DFT results

With r²SCAN, we obtain for Na10O3Cl4 (I4/mmm) an E_form of -1.69 eV per atom. With r²SCAN, we obtain for the calcium copper oxide Ca2CuO3 (Immm) an E_form of -2.42 eV per atom. With SevenNet-l3i5 (machine-learned potential), we obtain for Rb2AgAlI6 (Fm-3m) an E_form of -0.97 eV per atom. With HSE, we obtain for AgIn4I5 (R-3m) an E_form of -0.53 eV per atom. With r²SCAN, we obtain for the palladium chromium oxide PdCrO4 (Cmmm) an E_form of -1.29 eV per atom. Calculations on the barium aluminum phosphide Ba3AlP3 (Cmce) with r2SCAN+rVV10 yield an E_form of -1.25 eV per atom. With r²SCAN, we obtain for the potassium lanthanum neptunium oxide K4LaNp3O12 (Im-3m) an E_form of -2.96 eV per atom. Calculations on ZrSi4C5 (P3m1) with SevenNet-0 (machine-learned potential) yield an E_form of -0.18 eV per atom. With WC, we obtain for GaIn3P2Sb2 (Pm) (remark: doubtful: it includes the strain energy of another functional's geometry) an E_form of -0.06 eV per atom. With r²SCAN, we obtain for intermetallic Cu3Zn (I4/mmm) an E_form of -0.07 eV per atom. Measurements on Cu3Zn (phase not stated) find a formation enthalpy of -30.1 kJ/mol, or -0.0781 eV/atom (298 K). With DFT-LDA, we obtain for intermetallic Ti3Mo2Al (P4/mmm) an E_form of -0.26 eV per atom. Calculations on intermetallic Cr5Rh6Sn (Immm) with r²SCAN yield an E_form of -0.21 eV per atom.